When LaCo2SbAs (space group P4/nmm, tetragonal) is calculated with r2SCAN, the lanthanum 5d density of states at the Fermi energy per eV per lanthanum atom is 0.33, the lanthanum 4f density of states at the Fermi energy per eV per lanthanum atom is 0.076, the cobalt 3d density of states at the Fermi energy per eV per cobalt atom is 0.55, the antimony 5s density of states at the Fermi energy per eV per antimony atom is 0.012, the antimony 5p density of states at the Fermi energy per eV per antimony atom is 0.22 and the arsenic 4s density of states at the Fermi energy per eV per arsenic atom is 0.016.